{"formula": "TaCu3Zn2", "sg": "No. 123", "xc": "GGA-PBEsol", "lowest optical phonon at the zone centre (negative if imaginary) [cm⁻¹]": 94.14, "resistivity from phonons at 300 K (in the basal plane) [μΩ cm]": 8.364, "resistivity from phonons at 300 K (along c) [μΩ cm]": 18.98, "electron-phonon coupling constant λ": 0.357, "electrons' mean free path at 300 K [nm]": 10.04}
{"formula": "RbBrF2", "sg": "No. 166", "case": "-2.25% (0001) biaxial strain", "xc": "GGA-PBEsol", "lowest optical phonon at the zone centre (negative if imaginary) [cm⁻¹]": 71.70, "mean electronic relative permittivity": 2.199, "long-wavelength refractive index (mean over directions)": 1.483, "birefringence (extraordinary less ordinary index)": 0.203}
{"formula": "Ba2CaSe3", "sg": "No. 164", "xc": "GGA-PBEsol", "lowest optical phonon at the zone centre (negative if imaginary) [cm⁻¹]": 63.48, "mean electronic relative permittivity": 5.715, "mean lattice thermal conductivity at 300 K [W/(m K)]": 3.449, "lattice thermal conductivity across the c axis at 300 K [W/(m K)]": 3.487, "lattice thermal conductivity along the c axis at 300 K [W/(m K)]": 3.372, "mean lattice thermal conductivity at 300 K with a single isotope of each element [W/(m K)]": 3.513}
{"formula": "Ga2Al2PAs3", "sg": "No. 42", "case": "+1.5% (001) biaxial strain", "xc": "r²SCAN+D4", "lowest optical phonon at the zone centre (negative if imaginary) [cm⁻¹]": 98.13, "mean electronic relative permittivity": 9.422, "long-wavelength refractive index (mean over directions)": 3.070}
{"formula": "Be4Se3O", "sg": "No. 215", "xc": "LDA", "lowest optical phonon at the zone centre (negative if imaginary) [cm⁻¹]": 146.0, "mean electronic relative permittivity": 6.196, "long-wavelength refractive index (mean over directions)": 2.489, "birefringence (extraordinary less ordinary index)": 0.000}
{"formula": "magnesium telluromolybdate", "sg": "No. 149", "xc": "r²SCAN", "lowest optical phonon at the zone centre (negative if imaginary) [cm⁻¹]": -205.6}
{"formula": "MgZn3Se3Te", "sg": "No. 156", "xc": "PET-MAD-S 1.6 (machine-learned potential)", "lowest optical phonon at the zone centre (negative if imaginary) [cm⁻¹]": 40.56, "mean lattice thermal conductivity at 300 K [W/(m K)]": 11.59, "lattice thermal conductivity across the c axis at 300 K [W/(m K)]": 12.81, "lattice thermal conductivity along the c axis at 300 K [W/(m K)]": 9.140, "mean lattice thermal conductivity at 300 K with a single isotope of each element [W/(m K)]": 12.21}
{"formula": "GeSn6C", "sg": "P3m1", "xc": "GFN1-xTB (tight binding)", "lowest optical phonon at the zone centre (negative if imaginary) [cm⁻¹]": 18.05}
{"formula": "Rb2AuBr", "sg": "No. 123", "xc": "GGA-PBEsol", "lowest optical phonon at the zone centre (negative if imaginary) [cm⁻¹]": 46.11, "mean electronic relative permittivity": 4.237, "long-wavelength refractive index (mean over directions)": 2.058, "birefringence (extraordinary less ordinary index)": -0.137}
{"formula": "LiCa4Ga3N6", "sg": "Im-3m", "xc": "SevenNet-0 (machine-learned potential)", "lowest optical phonon at the zone centre (negative if imaginary) [cm⁻¹]": -120.0}
{"formula": "SnPbSeTe", "sg": "No. 26", "xc": "rVV10", "lowest optical phonon at the zone centre (negative if imaginary) [cm⁻¹]": 12.06}
{"formula": "Hg6S3Se2Te", "sg": "No. 156", "xc": "r²SCAN", "lowest optical phonon at the zone centre (negative if imaginary) [cm⁻¹]": 12.81}
{"formula": "ordered Hf0.5Ti0.5N", "sg": "No. 141", "xc": "SevenNet-0 (machine-learned potential)", "lowest optical phonon at the zone centre (negative if imaginary) [cm⁻¹]": 98.39}
{"formula": "ScAg4Al", "sg": "No. 216", "xc": "SevenNet-0 (machine-learned potential)", "lowest optical phonon at the zone centre (negative if imaginary) [cm⁻¹]": -47.32}
{"formula": "KICl", "sg": "No. 8", "xc": "r²SCAN", "lowest optical phonon at the zone centre (negative if imaginary) [cm⁻¹]": 11.15, "mean electronic relative permittivity": 2.947, "long-wavelength refractive index (mean over directions)": 1.717}
{"formula": "YZrSn", "sg": "P4/nmm", "xc": "SevenNet-0 (machine-learned potential)", "lowest optical phonon at the zone centre (negative if imaginary) [cm⁻¹]": 60.46}
{"formula": "ordered Cd0.6Zn0.4Te", "sg": "No. 119", "xc": "r²SCAN", "lowest optical phonon at the zone centre (negative if imaginary) [cm⁻¹]": 31.07, "mean lattice thermal conductivity at 300 K [W/(m K)]": 4.752, "lattice thermal conductivity across the c axis at 300 K [W/(m K)]": 5.358, "mean lattice thermal conductivity at 300 K with a single isotope of each element [W/(m K)]": 4.840}
{"formula": "La2RuZn3", "sg": "R-3m", "xc": "SevenNet-0 (machine-learned potential)", "remark": "doubtful: it relaxed to a cell whose proportions differ from the given one's by over 8%", "lowest optical phonon at the zone centre (negative if imaginary) [cm⁻¹]": -39.75}
{"formula": "CsRbAlInO4", "sg": "P2/m", "xc": "GGA-PBEsol", "lowest optical phonon at the zone centre (negative if imaginary) [cm⁻¹]": 39.87, "mean electronic relative permittivity": 4.178, "long-wavelength refractive index (mean over directions)": 2.044}
{"formula": "bismuth oxyselenide", "sg": "No. 139", "xc": "r²SCAN", "lowest optical phonon at the zone centre (negative if imaginary) [cm⁻¹]": 15.75}
{"formula": "ordered Mg0.25Hg0.75S", "sg": "No. 215", "xc": "BLYP", "lowest optical phonon at the zone centre (negative if imaginary) [cm⁻¹]": 24.73}
{"formula": "RuRh3", "sg": "P-6m2", "xc": "GGA-PBEsol", "lowest optical phonon at the zone centre (negative if imaginary) [cm⁻¹]": 107.7}
{"formula": "V2Ni", "sg": "Fmmm", "case": "+2% biaxial strain in the (010) plane, other dimensions held", "xc": "r²SCAN", "lowest optical phonon at the zone centre (negative if imaginary) [cm⁻¹]": 138.0}
{"formula": "CF-type monocalcium aluminate", "xc": "r²SCAN", "lowest optical phonon at the zone centre (negative if imaginary) [cm⁻¹]": 146.7, "mean electronic relative permittivity": 3.336, "long-wavelength refractive index (mean over directions)": 1.827, "experiment": "CaAl2O4 (P21/c): refractive index = 1.643 (at 589 nm)"}